Simulation summary

When BaMg3La2 in P4/mmm (-3% uniaxial deformation along [110]) is calculated with GGA-PBEsol, the lowest zone-center optical phonon frequency (negative if imaginary) is 58.94 1/cm.
When MgNa2SnTe4 in I-4 is calculated with rev-vdW-DF2, the me* is 0.71 m₀.